r2SCAN meta-GGA run on SnPd2SrAs (space group P4/nmm), 119Sn Mössbauer spectrum finished: δ(Sn) relative to CaSnO3 or SnO2 = 1.86 mm/s, Sn quadrupole splitting = -0.12 mm/s, tin electric field gradient (Vzz) = 1.48 ×10²¹ V/m², ηQ(Sn) = 0.00
r2SCAN meta-GGA run on SnHf4AsN2 (space group P-6m2), 119Sn Mössbauer spectrum finished: δ(Sn) relative to CaSnO3 or SnO2 = 1.95 mm/s, Sn quadrupole splitting = 1.88 mm/s, tin electric field gradient (Vzz) = -22.7 ×10²¹ V/m², ηQ(Sn) = 0.00
r2SCAN meta-GGA run on Ga5Sn (space group Cmmm), 119Sn Mössbauer spectrum finished: δ(Sn) relative to CaSnO3 or SnO2 = 2.64 mm/s, Sn quadrupole splitting = -0.25 mm/s, tin electric field gradient (Vzz) = 2.87 ×10²¹ V/m², ηQ(Sn) = 0.64
r2SCAN+rVV10 run on SnCa3Te4 (space group Cmmm), 119Sn Mössbauer spectrum finished: δ(Sn) relative to CaSnO3 or SnO2 = 3.84 mm/s, Sn quadrupole splitting = 0.07 mm/s, tin electric field gradient (Vzz) = -0.85 ×10²¹ V/m², ηQ(Sn) = 0.41
r2SCAN+rVV10 run on SnLa2CaO (space group P4/mmm), 119Sn Mössbauer spectrum finished: δ(Sn) relative to CaSnO3 or SnO2 = 1.74 mm/s, Sn quadrupole splitting = 0.47 mm/s, tin electric field gradient (Vzz) = -5.64 ×10²¹ V/m², ηQ(Sn) = 0.00
r2SCAN meta-GGA run on BaPd4In2Sn (space group R-3m), 119Sn Mössbauer spectrum finished: δ(Sn) relative to CaSnO3 or SnO2 = 1.60 mm/s, Sn quadrupole splitting = -0.17 mm/s, tin electric field gradient (Vzz) = 2.08 ×10²¹ V/m², ηQ(Sn) = 0.00
r2SCAN meta-GGA run on ZrRhSn (space group P-62c), 119Sn Mössbauer spectrum finished: δ(Sn) relative to CaSnO3 or SnO2 = 1.53 mm/s, Sn quadrupole splitting = 0.57 mm/s, tin electric field gradient (Vzz) = -6.19 ×10²¹ V/m², ηQ(Sn) = 0.85
r2SCAN meta-GGA run on SnRhCu2 (space group P4/mmm), 119Sn Mössbauer spectrum finished: δ(Sn) relative to CaSnO3 or SnO2 = 1.45 mm/s, Sn quadrupole splitting = -0.73 mm/s, tin electric field gradient (Vzz) = 8.85 ×10²¹ V/m², ηQ(Sn) = 0.00
r2SCAN+rVV10 run on SnRbICl2 (space group P21/m), 119Sn Mössbauer spectrum finished: δ(Sn) relative to CaSnO3 or SnO2 = 3.34 mm/s, Sn quadrupole splitting = 1.26 mm/s, tin electric field gradient (Vzz) = -15.2 ×10²¹ V/m², ηQ(Sn) = 0.14
r2SCAN meta-GGA run on Sn2Ca3 (space group P4/mbm), 119Sn Mössbauer spectrum finished: δ(Sn) relative to CaSnO3 or SnO2 = 1.96 mm/s, Sn quadrupole splitting = 1.28 mm/s, tin electric field gradient (Vzz) = -13.6 ×10²¹ V/m², ηQ(Sn) = 0.92
r2SCAN+rVV10 run on SnHfNa2Se4 (space group P2/m), 119Sn Mössbauer spectrum finished: δ(Sn) relative to CaSnO3 or SnO2 = 3.77 mm/s, Sn quadrupole splitting = -0.21 mm/s, tin electric field gradient (Vzz) = 2.50 ×10²¹ V/m², ηQ(Sn) = 0.07
r2SCAN meta-GGA run on SnScO2 (space group R-3m), 119Sn Mössbauer spectrum finished: δ(Sn) relative to CaSnO3 or SnO2 = 2.80 mm/s, Sn quadrupole splitting = -1.14 mm/s, tin electric field gradient (Vzz) = 13.7 ×10²¹ V/m², ηQ(Sn) = 0.00